According to DFT (r2SCAN), K$_{3}$RhGe [P2$_{1}$/m, No. 11] has a magnetic moment of 0.00 μB per atom.
According to DFT (r2SCAN), BaLaTiMoO$_{6}$ [C2/m, No. 12] has a magnetic moment of 0.00 μB per atom.
At the r2SCAN+rVV10 level, HfMoI$_{7}$ [Cm, No. 8] shows a magnetic moment of 0.00 μB per atom.
At the DFT (r2SCAN) level, LuYCu$_{4}$ [Imm2, No. 44] shows a magnetic moment of 0.00 μB per atom.
At the DFT (r2SCAN) level, Lu$_{2}$RuCF$_{2}$ [Immm, No. 71] shows a magnetic moment of 0.00 μB per atom.
According to DFT (r2SCAN), AcNbO$_{4}$ [P2/c, No. 13] has a magnetic moment of 0.00 μB per atom.
According to DFT (r2SCAN), CaCuScS$_{3}$ [Cmcm, No. 63] has a magnetic moment of 0.00 μB per atom.
At the r2SCAN+rVV10 level, K$_{4}$MnTe$_{2}$Cl$_{2}$ [P4$_{2}$/mmc, No. 131] shows a magnetic moment of 0.00 μB per atom.